Calculated properties

| Formula | Symmetry | System | Functional | Remark | Result | expt. |
|---|---|---|---|---|---|---|
| OsYSrO6 | P-31c, trigonal | - | DFT-HSE06 | - | size of the largest magnetic moment inside any osmium atomic sphere 0.44 Bohr magnetons | - |
| In2Au3Pd2 | C2/m, monoclinic | - | DFT-r2SCAN | - | single-crystal elastic constant C11 156 GPa; single-crystal elastic constant C12 122 GPa; single-crystal elastic constant C13 108 GPa; single-crystal elastic constant C22 157 GPa; single-crystal elastic constant C23 122 GPa; single-crystal elastic constant C33 155 GPa | - |
| C6H3Cl2OTl | P2_1/c, monoclinic | F at the O position (F_O), in equilibrium with the host's decomposition products | r2SCAN+rVV10 with HSE06 band edges | - | formation energy (charge +1, Fermi level at VBM) -0.16 eV; formation energy (charge 0, Fermi level at VBM) 1.90 eV; formation energy (charge -1, Fermi level at VBM) 3.45 eV | - |
| RhNiP | P4/nmm, tetragonal | isolated Cr solute atom | DFT-r2SCAN | it replaces Rh | solution energy E_sol at solute saturation 0.68 eV; solute misfit volume 1.4 Å³ per solute atom; impurity moment μ_imp 2.8 Bohr magnetons | - |
| FeMnCr2 | F-43m, cubic | - | DFT-r2SCAN | - | crystallographic density Dx 7.09 g/cc | - |
| L12 FeNi3 | Pm-3m | - | vdW-DF-cx | - | net magnetization 1.19 Bohr magnetons per atom | saturation moment per atom 1.2 μB (Cu3Au type, ordered, approximate) |
| Ni5Rh4 | I4/mmm | - | DFT (LDA) | the magnetic order is undecided | site magnetic moment (max.) 0.46 Bohr magnetons; magnetisation μ0M 0.33 T; absolute value of the spin polarization at EF 7 %; E(lowest non-FM order) − E(FM) 2 meV per magnetic atom | - |
| Pd3Ge | Pnma, orthorhombic | - | DFT-r2SCAN | - | unscreened free-carrier plasma energy ħω_p 2.51 eV; minimum unscreened plasma energy over polarizations 2.39 eV; localized surface plasmon resonance quality factor −ε1/ε2 at 633 nm 0.16; total solar absorptance of an opaque surface 40 %; T_lum (film thickness 10 nm) 23 %; hyperbolic spectral bandwidth Δ(ħω) 0.00 eV | - |